crystal & symmetry & theory & magnetization M [μB/atom] \\
\hline
CaCrF₅ & #15 & r2SCAN+U & 0.00 \\